[r²SCAN] SmNiB₄ (space group #139): lowest principal value of ρ_e-ph at 300 K from the r2SCAN functional = 31.82 μΩ-cm, resistivity anisotropy ρ_max/ρ_min (r2SCAN) = 1.11, phonon-limited resistivity at 77 K from the Ziman formula (r2SCAN) = 2.53 μΩ-cm, temperature coefficient of the phonon-limited resistivity at 300 K = 0.494 % per K, electron transport lifetime τ_tr at 300 K (Drude model, r2SCAN) = 18.3 fs, intraband plasma energy at the r2SCAN level = 2.80 eV